DFT results

[r2SCAN+rVV10] NbSe3 (001) grown on CsHgF3 (100): minimum atom–atom distance between film and substrate = 2.01 Å, interfacial dipole energy = -0.32 eV
[r2SCAN+rVV10] Ba3SiO5 (110) grown on RuP2 (010): minimum atom–atom distance between film and substrate = 1.59 Å
[r2SCAN+rVV10] IrO2 (110) grown on SnO2 (100): minimum atom–atom distance between film and substrate = 2.06 Å, interfacial dipole energy = -0.74 eV
[r2SCAN+rVV10] Au (111) grown on TlInS2 (0001): minimum atom–atom distance between film and substrate = 2.86 Å, interfacial dipole energy = 1.41 eV
[r2SCAN+rVV10] TaP (001) grown on Ti3InN (100): minimum atom–atom distance between film and substrate = 2.21 Å
[r2SCAN+rVV10] MgB2 (10-10) grown on Mg2V2O7 (001): minimum atom–atom distance between film and substrate = 1.42 Å, interfacial dipole energy = 0.182 eV
[r2SCAN+rVV10] R-3m As(0001) on F-43m AgI(110): minimum atom–atom distance between film and substrate = 2.59 Å, interfacial dipole energy = -0.753 eV
[r2SCAN+rVV10] TaN (11-20) [P-62m] grown on Ti2C (110), lattice match 3: minimum atom–atom distance between film and substrate = 1.87 Å
[r2SCAN+rVV10] ZrAl3 (001) grown on CaF2 (111): minimum atom–atom distance between film and substrate = 2.21 Å, interfacial dipole energy = 1.61 eV
[r2SCAN+rVV10] Rh (100) grown on RbNdO2 (10-14): minimum atom–atom distance between film and substrate = 2.08 Å, interfacial dipole energy = 3.21 eV
[r2SCAN+rVV10] R-3m Sb(0001) on Pmna PdP2O6(210): minimum atom–atom distance between film and substrate = 2.64 Å, interfacial dipole energy = -3.10 eV
[r2SCAN+rVV10] Pm-3m AuZn(110) on P3121 BiPO4(10-10): minimum atom–atom distance between film and substrate = 1.89 Å
[r2SCAN+rVV10] P6/mmm ZrB2(10-11) on I41md NbAs(001): minimum atom–atom distance between film and substrate = 2.16 Å
[r2SCAN+rVV10] AlP (100) grown on PbZrO3 (001): minimum atom–atom distance between film and substrate = 1.61 Å
[r2SCAN+rVV10] NiSi (111) grown on As2Te3 (001): minimum atom–atom distance between film and substrate = 2.28 Å, interfacial dipole energy = 0.11 eV
[r2SCAN+rVV10] cubic C (111) grown on PrNbO4 (010): minimum atom–atom distance between film and substrate = 1.42 Å